Computed values

Crystal	Space group	Case	Method	E<sub>strained</sub> − E<sub>unstrained</sub> [meV atom⁻¹]	Average in-plane stress (tensile positive) [GPa]
monoclinic O7 Si2 Sr1 Zr1	C2	+1% biaxial strain in the (001) plane	rigid-ion Morse (force field)	1.615	1.970